When Ba₃Ca₃Bi₂SbH₃ [R32, rhombohedral] (at 8 GPa) is calculated with MACE-MPA-0 (machine-learned potential), the lowest optical phonon at the zone centre (negative if imaginary) is 38.55 cm⁻¹. When ordered Cd₀.₅Hg₀.₂₅Zn₀.₂₅Te [Cm, monoclinic] is calculated with Stillinger-Weber (force field), the lowest optical phonon at the zone centre (negative if imaginary) is 46.98 cm⁻¹.